Computed values

Calculations on AgMnTiBr6 (P312) with r2SCAN+U+rVV10 yield a unit-cell volume of 240.8 Å³, a number of atoms in the cell of 9 and a volume per atom of 26.75 Å³. With GGA-PBE, we obtain for Ca3ZnO4 (P-6m2) a cell volume of 125.3 Å³, a number of atoms in the cell of 8 and a volume per atom of 15.66 Å³.